DFT results

monoclinic Ag₂Al₂SSe₃ (C2, monoclinic) was studied in MACE-MPA-0 (machine-learned potential), where its formation enthalpy equals -0.66 eV per atom.
Within DFT-HSE06, monoclinic Cu₃LaP₂ (C2/m, monoclinic) is found to have a theoretical bandgap of 0.00 eV.
Within DFT-r2SCAN, orthorhombic CCrMo (Pna2₁, orthorhombic) is found to have a mass density of 7.70 g/cm3, a decomposition energy ΔE_d (compound minus competing phases) of 86 meV per atom, a cohesion energy of 5.60 eV per atom and a density of states at the Fermi level of 0.52 per eV per atom.
orthorhombic Ca₃GeO (Pnma, orthorhombic) (at 300 K) was studied in DFT-r2SCAN, where its phonon thermal conductivity equals 2.8 W/mK, its lattice thermal conductivity κ_l in the absence of isotopic disorder equals 2.9 W/mK, its phonon thermal conductivity κ_ph in grains of size 100 nm equals 2.6 W/mK, its phonon thermal diffusivity D_ph equals 1.5 mm²/s, its isochoric volumetric heat capacity equals 1.81 MJ/(m³ K) and its specific-heat-weighted anharmonic phonon linewidth in percent of frequency equals 2.4.
Within HSE06+D3, monoclinic C₂₈H₁₀F₈Te₄ (P2₁/c, monoclinic) is found to have a mass density of 2.606 g/cm3, an avg. NN distance r_NN of 1.304 Å, a lattice constant a of 6.439 Å, a cell parameter along the b axis of 5.294 Å, a c-axis length of 37.84 Å and an angle between the a and c axes of the conventional cell of 94.67 °.
monoclinic Au₈TlZn₂ (C2/m, monoclinic) was studied in DFT-HSE06, where its mean atomic volume equals 18.2 Å³/atom.
Cd6HgTe7 (R3m) was studied in DFT-r2SCAN, where its mean atomic volume equals 35.3 Å³/atom.
Within r²SCAN+rVV10, monoclinic C₄H₁₆Cl₄CuN₂O₂ (C2/c, monoclinic) is found to have a local magnetic moment on Cu of 0.59 μ_B.
Within r²SCAN + SOC, monoclinic Ag₂Ba₂HfSe₅ (C2/m, monoclinic) (remark: The undoped crystal's own electrons and holes change the coefficient by 10 μV/K or more up to 10¹⁸ per cm³ at 600 K and up to 10¹⁹ at 900 K, and the second set's often at heavier doping and lower temperature too. Those values, of which some even have their sign reversed, hang on the gap, and on giving electrons and holes the same relaxation time. r2SCAN usually makes a gap too narrow. HSE06 gives these bands a gap of 0.85 eV) is found to have a lowest principal conductivity over scattering time at 300 K without doping of 0.00012 ×10¹⁸ per Ω m s, a lowest principal conductivity over scattering time at 600 K without doping of 0.022 ×10¹⁸ per Ω m s and a lowest principal conductivity over scattering time at 900 K without doping of 0.16 ×10¹⁸ per Ω m s.
cubic AlH₆K₂Li (Fm3̄m, cubic) was studied in DFT-r2SCAN, where its lowest optical phonon frequency at Γ (imaginary shown as negative) equals 154.6 cm⁻¹, its average high-frequency dielectric constant equals 3.263, its static refractive index n(0) averaged over directions equals 1.806 and its optical birefringence (extraordinary minus ordinary) equals 0.000.
Within DFT-r2SCAN, cubic LaRhSi (P2₁3, cubic) is found to have a lattice constant a of 6.393 Å.
orthorhombic ClEuO₃Te (Pnma, orthorhombic) was studied in DFT-r2SCAN, where its VBM offset between the two spin channels equals 0.22 eV and its energy separation between the spin-up and spin-down conduction band minima equals 3.82 eV.
Ca2CuWO6 (P21/c) was studied in r²SCAN+U, where its electric field gradient (EFG) V_zz at calcium nuclei equals -2.34 ×10²¹ V/m², its electric field gradient asymmetry η at the calcium nucleus equals 0.59, its size of the Ca NMR quadrupolar coupling C_Q equals 2.31 MHz, its highest ν_NQR(Ca) equals 0.477 MHz, its electric field gradient (EFG) V_zz at copper nuclei equals 22.7 ×10²¹ V/m² and its electric field gradient asymmetry η at the copper nucleus equals 0.02.
BaPdCuSi2 (I-4m2) was studied in DFT-r2SCAN, where its compression modulus equals 67 GPa.
Within r²SCAN and PBEsol+U, rhombohedral CrCuS₂ (R3m, rhombohedral) is found to have a 11 component of the elastic stiffness tensor in Voigt notation of 158 GPa, a 12 component of the elastic stiffness tensor in Voigt notation of 56.7 GPa, a 13 component of the elastic stiffness tensor in Voigt notation of 69.0 GPa, a 33 component of the elastic stiffness tensor in Voigt notation of 220 GPa, a 44 component of the elastic stiffness tensor in Voigt notation of 39.1 GPa and a 14 component of the elastic stiffness tensor in Voigt notation of -6.6 GPa.
hexagonal NiPb₃Pr₅ (P6₃/mcm, hexagonal) was studied in DFT-r2SCAN, where its electric field gradient (EFG) V_zz at nickel nuclei equals -0.67 ×10²¹ V/m², its electric field gradient asymmetry η at the nickel nucleus equals 0.00, its size of the Ni NMR quadrupolar coupling C_Q equals 2.62 MHz, its highest ν_NQR(Ni) equals 1.31 MHz, its electric field gradient (EFG) V_zz at lead nuclei equals 29.8 ×10²¹ V/m² and its electric field gradient asymmetry η at the lead nucleus equals 0.35.
rhombohedral I₆MgV (R3̄m, rhombohedral) was studied in r²SCAN+U+rVV10, where its electric field gradient (EFG) V_zz at magnesium nuclei equals -0.20 ×10²¹ V/m², its electric field gradient asymmetry η at the magnesium nucleus equals 0.00, its size of the Mg NMR quadrupolar coupling C_Q equals 0.961 MHz, its highest ν_NQR(Mg) equals 0.288 MHz, its electric field gradient (EFG) V_zz at vanadium nuclei equals -7.58 ×10²¹ V/m² and its electric field gradient asymmetry η at the vanadium nucleus equals 0.00.
hexagonal AgLiSe (P6₃/mmc, hexagonal) was studied in DFT-PBEsol (remark: doubtful: the cell is unstable against strain in DFT), where its elastic stiffness c11 equals 75.88 GPa, its elastic stiffness c12 equals 109.9 GPa, its elastic stiffness c13 equals 31.38 GPa, its elastic stiffness c33 equals 40.10 GPa and its elastic stiffness c44 equals 5.79 GPa.
monoclinic AgAuV₁₀ (C2/m, monoclinic) was studied in DFT-HSE06, where its theoretical bandgap equals 0.00 eV.
Within DFT-r2SCAN, the (001) surface of Ba2Ir3PdSb4 (P-4m2) (ending in Sb over IrPd) is found to have an E_vac − E_F of 4.54 eV.
tetragonal CdLi₂SnTe₄ (I4̄2m, tetragonal) was studied in PET-OMat-S (machine-learned potential), where its lowest optical phonon frequency at Γ (imaginary shown as negative) equals 35.65 cm⁻¹.
Within DFT-r2SCAN, hexagonal Pr₅Sn₃ (P6₃/mcm, hexagonal) is found to have a total magnetic moment without the 4f contribution of 0.69 μB per formula unit, a magnetization excluding 4f moments of 0.031 T and a percentage spin polarisation at E_F without 4f moments of -9.
Within DFT-r2SCAN, HfNiGa2 (Cmcm) is found to have a resistivity × MFP, worst axis of 22.5 ×10⁻¹⁶ Ω m².
a cubic CaO(100)/hexagonal GaN(112̄0) junction was studied in r²SCAN+rVV10 with dielectric-dependent hybrid r²SCAN band edges (remark: this method missed its lab check), where its hole barrier from CaO into GaN equals -1.24 eV and its electron barrier from GaN into CaO equals 1.78 eV. Measurements on the interface of GaN with CaO find a valence band offset of 1 eV (GaN's edge is the higher, film, XPS) and a conduction band offset of 2.5 eV (CaO's edge is the higher, film, XPS).